DFT results

LiCe2Ir4Si3 (space group P-4m2)
functional: r²SCAN
energy above the ground-state hull: 0.0 meV/atom
E_coh: 6.21 eV per atom
DOS at the Fermi level: 0.98 per eV per atom
band-structure Sommerfeld coefficient γ_band: 23.2 mJ/(mol K²)
volumetric mass density: 11.15 g/cc
spin-orbit-corrected formation energy per atom: -0.997 eV per atom

monoclinic Cu2ZnSnSe3S (space group Cm, no. 8)
functional: r²SCAN
S_vib(50 K): 40.8 J/(mol K)
S_vib(100 K): 111.2 J/(mol K)
S_vib(200 K): 220.0 J/(mol K)
S_vib(298 K): 293.6 J/(mol K)
S_vib(600 K): 428.8 J/(mol K)
S_vib(1000 K): 529.6 J/(mol K)